First-principles data

LAK gives TiNb (space group Imma) a conventional cell volume (8 atoms) of 148.9 Å³.

rigid-ion Morse (force field) predicts that orthorhombic Sn3SiO8 (space group Immm) has a conventional cell volume of 265.3 Å³ and a number of formula units Z of 2.

r2SCAN+rVV10 gives rhombohedral PdRuO2 (space group R-3m) a conventional cell volume (hexagonal axes, 12 atoms) of 136.0 Å³ and a volume per atom of 11.33 Å³.

r2SCAN meta-GGA predicts that orthorhombic Ga4Pd3Ca2 (space group Cmce) has a conventional cell volume of 660.2 Å³ and a number of formula units Z of 4.